First-principles data

Compound, Symmetry, Theory, Result
AlIn4As3Sb2, No. 8, SevenNet-l3i5+D3(BJ) (machine-learned potential), unit cell volume 594.2 Å³; number of atoms in the cell 20
HgB2C8N8, No. 164, HSE06+D3, unit cell volume (19 atoms) 316.9 Å³
In3AlTe4, No. 97, LDA, unit cell volume (16 atoms) 463.6 Å³
monoclinic WCaSr2O6, -, MACE-MPA-0 (machine-learned potential), unit cell volume 287.8 Å³; number of atoms in the cell 20